DFT results

LiPdAlF6 in P-31c; r²SCAN; distance to the convex hull 0.0 meV per atom; cohesive energy E_c 4.52 eV atom⁻¹; mass per unit volume 4.32 g cm⁻³
C26H14Cl2N2O4 in P-1; r²SCAN+rVV10; distance to the convex hull 372 meV per atom; cohesive energy E_c 5.40 eV atom⁻¹; mass per unit volume 1.61 g cm⁻³
Cs3MnCl6 in I4/mmm; r²SCAN+U+rVV10; distance to the convex hull 77 meV per atom; mass per unit volume 3.18 g cm⁻³
Hf3SiO8 in I-42m; r²SCAN; distance to the convex hull 58 meV per atom; cohesive energy E_c 7.44 eV atom⁻¹; mass per unit volume 9.07 g cm⁻³; formation enthalpy with spin-orbit coupling -3.565 eV atom⁻¹